According to HSE06+SOC, holes in SrTaSbO6 (P-31c) (remark: The holes are so heavy that they may hop rather than move in bands, which the calculation assumes) has an absolute Seebeck coefficient S(T = 300 K) at doping level N = 1e+18 cm⁻³ of 796 μV K⁻¹, an absolute Seebeck coefficient S(T = 300 K) at doping level N = 1e+19 cm⁻³ of 598 μV K⁻¹, an absolute Seebeck coefficient S(T = 300 K) at doping level N = 1e+20 cm⁻³ of 400 μV K⁻¹ and an absolute Seebeck coefficient S(T = 300 K) at doping level N = 1e+21 cm⁻³ of 208 μV K⁻¹. At the HSE06+SOC level, holes in LiBa2AlS4 (P2_1/m) shows an absolute Seebeck coefficient S(T = 300 K) at doping level N = 1e+18 cm⁻³ of 555 μV K⁻¹, an absolute Seebeck coefficient S(T = 300 K) at doping level N = 1e+19 cm⁻³ of 359 μV K⁻¹, an absolute Seebeck coefficient S(T = 300 K) at doping level N = 1e+20 cm⁻³ of 176 μV K⁻¹ and an absolute Seebeck coefficient S(T = 300 K) at doping level N = 1e+21 cm⁻³ of 43 μV K⁻¹. At the r²SCAN+SOC level, electron transport in CdZnTe2 (Cm) shows an absolute Seebeck coefficient S(T = 300 K) at doping level N = 1e+18 cm⁻³ of -213 μV K⁻¹, an absolute Seebeck coefficient S(T = 300 K) at doping level N = 1e+19 cm⁻³ of -71 μV K⁻¹ and an absolute Seebeck coefficient S(T = 300 K) at doping level N = 1e+20 cm⁻³ of -26 μV K⁻¹. According to r²SCAN+SOC, electrons in Bi2InS4F (C2/m) has an absolute Seebeck coefficient S(T = 300 K) at doping level N = 1e+18 cm⁻³ of -556 μV K⁻¹, an absolute Seebeck coefficient S(T = 300 K) at doping level N = 1e+19 cm⁻³ of -358 μV K⁻¹, an absolute Seebeck coefficient S(T = 300 K) at doping level N = 1e+20 cm⁻³ of -169 μV K⁻¹ and an absolute Seebeck coefficient S(T = 300 K) at doping level N = 1e+21 cm⁻³ of -42 μV K⁻¹. At the r²SCAN+SOC level, holes in Ruddlesden-Popper Ca3Ti2O7 (remark: The holes are so heavy that they may hop rather than move in bands, which the calculation assumes) shows an absolute Seebeck coefficient S(T = 300 K) at doping level N = 1e+18 cm⁻³ of 804 μV K⁻¹, an absolute Seebeck coefficient S(T = 300 K) at doping level N = 1e+19 cm⁻³ of 606 μV K⁻¹, an absolute Seebeck coefficient S(T = 300 K) at doping level N = 1e+20 cm⁻³ of 407 μV K⁻¹ and an absolute Seebeck coefficient S(T = 300 K) at doping level N = 1e+21 cm⁻³ of 208 μV K⁻¹. According to HSE06+SOC, holes in CaInNbO5 (C2/c) has an absolute Seebeck coefficient S(T = 300 K) at doping level N = 1e+18 cm⁻³ of 734 μV K⁻¹, an absolute Seebeck coefficient S(T = 300 K) at doping level N = 1e+19 cm⁻³ of 535 μV K⁻¹, an absolute Seebeck coefficient S(T = 300 K) at doping level N = 1e+20 cm⁻³ of 337 μV K⁻¹ and an absolute Seebeck coefficient S(T = 300 K) at doping level N = 1e+21 cm⁻³ of 140 μV K⁻¹. At the r²SCAN+SOC level, electrons in Ca2MgMoO6 (P21/c) shows an absolute Seebeck coefficient S(T = 300 K) at doping level N = 1e+18 cm⁻³ of -621 μV K⁻¹, an absolute Seebeck coefficient S(T = 300 K) at doping level N = 1e+19 cm⁻³ of -425 μV K⁻¹, an absolute Seebeck coefficient S(T = 300 K) at doping level N = 1e+20 cm⁻³ of -248 μV K⁻¹ and an absolute Seebeck coefficient S(T = 300 K) at doping level N = 1e+21 cm⁻³ of -120 μV K⁻¹. According to r²SCAN+SOC, holes in AgTaO(SeO3)2 (Cmcm) (remark: The holes are so heavy that they may hop rather than move in bands, which the calculation assumes) has an absolute Seebeck coefficient S(T = 300 K) at doping level N = 1e+18 cm⁻³ of 730 μV K⁻¹, an absolute Seebeck coefficient S(T = 300 K) at doping level N = 1e+19 cm⁻³ of 532 μV K⁻¹, an absolute Seebeck coefficient S(T = 300 K) at doping level N = 1e+20 cm⁻³ of 334 μV K⁻¹ and an absolute Seebeck coefficient S(T = 300 K) at doping level N = 1e+21 cm⁻³ of 140 μV K⁻¹. According to HSE06+SOC, holes in Sr5Sn3 (I4/mcm) has an absolute Seebeck coefficient S(T = 300 K) at doping level N = 1e+20 cm⁻³ of 50 μV K⁻¹ and an absolute Seebeck coefficient S(T = 300 K) at doping level N = 1e+21 cm⁻³ of 45 μV K⁻¹. According to r²SCAN+SOC, electron transport in TiCoBi (F-43m) (remark: The undoped crystal's own electrons and holes change the coefficient by 10 μV/K or more up to 10¹⁹ per cm³ at 900 K, and the second set's often at heavier doping and lower temperature too. Those values hang on the gap, and on giving electrons and holes the same relaxation time. HSE06 gives these bands a gap of 1.10 eV) has an absolute Seebeck coefficient S(T = 300 K) at doping level N = 1e+18 cm⁻³ of -694 μV K⁻¹, an absolute Seebeck coefficient S(T = 300 K) at doping level N = 1e+19 cm⁻³ of -496 μV K⁻¹, an absolute Seebeck coefficient S(T = 300 K) at doping level N = 1e+20 cm⁻³ of -299 μV K⁻¹ and an absolute Seebeck coefficient S(T = 300 K) at doping level N = 1e+21 cm⁻³ of -119 μV K⁻¹. According to HSE06, electron transport in orthorhombic Sc2Mo3O12 has an absolute Seebeck coefficient S(T = 300 K) at doping level N = 1e+18 cm⁻³ of -609 μV K⁻¹, an absolute Seebeck coefficient S(T = 300 K) at doping level N = 1e+19 cm⁻³ of -411 μV K⁻¹, an absolute Seebeck coefficient S(T = 300 K) at doping level N = 1e+20 cm⁻³ of -215 μV K⁻¹ and an absolute Seebeck coefficient S(T = 300 K) at doping level N = 1e+21 cm⁻³ of -57 μV K⁻¹. At the HSE06+SOC level, holes in YP3O9 (Cc) (remark: The holes are so heavy that they may hop rather than move in bands, which the calculation assumes) shows an absolute Seebeck coefficient S(T = 300 K) at doping level N = 1e+18 cm⁻³ of 735 μV K⁻¹, an absolute Seebeck coefficient S(T = 300 K) at doping level N = 1e+19 cm⁻³ of 537 μV K⁻¹, an absolute Seebeck coefficient S(T = 300 K) at doping level N = 1e+20 cm⁻³ of 339 μV K⁻¹ and an absolute Seebeck coefficient S(T = 300 K) at doping level N = 1e+21 cm⁻³ of 144 μV K⁻¹. At the r²SCAN+SOC level, holes in Ag2HgGeS4 (Pc) (remark: The undoped crystal's own electrons and holes change the coefficient by 10 μV/K or more up to 10¹⁹ per cm³ at 900 K, and the second set's often at heavier doping and lower temperature too. Those values hang on the gap, and on giving electrons and holes the same relaxation time. r2SCAN usually makes a gap too narrow. HSE06 gives these bands a gap of 1.54 eV) shows an absolute Seebeck coefficient S(T = 300 K) at doping level N = 1e+18 cm⁻³ of 550 μV K⁻¹, an absolute Seebeck coefficient S(T = 300 K) at doping level N = 1e+19 cm⁻³ of 357 μV K⁻¹, an absolute Seebeck coefficient S(T = 300 K) at doping level N = 1e+20 cm⁻³ of 191 μV K⁻¹ and an absolute Seebeck coefficient S(T = 300 K) at doping level N = 1e+21 cm⁻³ of 69 μV K⁻¹. According to r²SCAN+SOC, holes in Al2SnO(BO3)2 (R32) (remark: The holes are so heavy that they may hop rather than move in bands, which the calculation assumes) has an absolute Seebeck coefficient S(T = 300 K) at doping level N = 1e+18 cm⁻³ of 793 μV K⁻¹, an absolute Seebeck coefficient S(T = 300 K) at doping level N = 1e+19 cm⁻³ of 594 μV K⁻¹, an absolute Seebeck coefficient S(T = 300 K) at doping level N = 1e+20 cm⁻³ of 396 μV K⁻¹ and an absolute Seebeck coefficient S(T = 300 K) at doping level N = 1e+21 cm⁻³ of 196 μV K⁻¹. At the r²SCAN+SOC level, holes in ZnSbF7 (Imma) shows an absolute Seebeck coefficient S(T = 300 K) at doping level N = 1e+18 cm⁻³ of 618 μV K⁻¹, an absolute Seebeck coefficient S(T = 300 K) at doping level N = 1e+19 cm⁻³ of 420 μV K⁻¹, an absolute Seebeck coefficient S(T = 300 K) at doping level N = 1e+20 cm⁻³ of 231 μV K⁻¹ and an absolute Seebeck coefficient S(T = 300 K) at doping level N = 1e+21 cm⁻³ of 83 μV K⁻¹. According to HSE06+SOC, holes in TaSe3 (P2_1/m) has an absolute Seebeck coefficient S(T = 300 K) at doping level N = 1e+18 cm⁻³ of 40 μV K⁻¹, an absolute Seebeck coefficient S(T = 300 K) at doping level N = 1e+19 cm⁻³ of 51 μV K⁻¹, an absolute Seebeck coefficient S(T = 300 K) at doping level N = 1e+20 cm⁻³ of 111 μV K⁻¹ and an absolute Seebeck coefficient S(T = 300 K) at doping level N = 1e+21 cm⁻³ of 38 μV K⁻¹.